MnCu2Au2 intermetallic [C2/m, No. 12] | r2SCAN | electrons per atom (filled shells, Mn 3d) 5.5 | band centre from the Fermi level (filled shells, Mn 3d) -3.28 eV | electrons per atom (filled shells, Cu 3d) 9.8 | band centre from the Fermi level (filled shells, Cu 3d) -2.72 eV | electrons per atom (filled shells, Au 5d) 9.7 | band centre from the Fermi level (filled shells, Au 5d) -5.09 eV
calcium cobalt tin germanide CaCo4Sn2Ge4 [I-42m, No. 121] | r2SCAN | electrons per atom (filled shells, Co 3d) 8.1 | band centre from the Fermi level (filled shells, Co 3d) -2.01 eV | electrons per atom (filled shells, Sn 5s) 1.4 | band centre from the Fermi level (filled shells, Sn 5s) -7.97 eV | electrons per atom (filled shells, Sn 5p) 2.6 | band centre from the Fermi level (filled shells, Sn 5p) -4.06 eV
RhPd2In3 intermetallic [P4/mmm, No. 123] | r2SCAN | electrons per atom (filled shells, In 5p) 2.0 | band centre from the Fermi level (filled shells, In 5p) -4.04 eV
Bi1 Hf4 P2 Sb1 [P-6m2, No. 187] | r2SCAN | electrons per atom (filled shells, Hf 5d) 3.2 | band centre from the Fermi level (filled shells, Hf 5d) -3.00 eV | electrons per atom (filled shells, Bi 6s) 1.6 | band centre from the Fermi level (filled shells, Bi 6s) -11.38 eV | electrons per atom (filled shells, Bi 6p) 3.6 | band centre from the Fermi level (filled shells, Bi 6p) -2.98 eV
Cu1 Ge1 Nd3 Se7 [P6_3, No. 173] | r2SCAN+rVV10 | electrons per atom (filled shells, Se 4p) 4.6 | band centre from the valence band top (filled shells, Se 4p) -2.51 eV
potassium thallium plutonium bromide KTl2PuBr6 [P2_1/c, No. 14] | r2SCAN+U | electrons per atom (filled shells, K 3p) 6.0 | band centre from the valence band top (filled shells, K 3p) -12.76 eV | electrons per atom (filled shells, Tl 6s) 2.0 | band centre from the valence band top (filled shells, Tl 6s) -3.81 eV | electrons per atom (filled shells, Tl 6p) 0.7 | electrons per atom (filled shells, Pu 6d) 1.9
C16H14O4S [P-1] | r2SCAN+rVV10 | electrons per atom (filled shells, S 3p) 3.7 | band centre from the valence band top (filled shells, S 3p) -3.36 eV
sodium thallium chloride NaTl5Cl6 [C2/m, No. 12] | r2SCAN+rVV10 | electrons per atom (filled shells, Tl 6s) 1.9 | band centre from the valence band top (filled shells, Tl 6s) -3.42 eV | electrons per atom (filled shells, Tl 6p) 0.8 | electrons per atom (filled shells, Cl 3p) 5.5 | band centre from the valence band top (filled shells, Cl 3p) -2.06 eV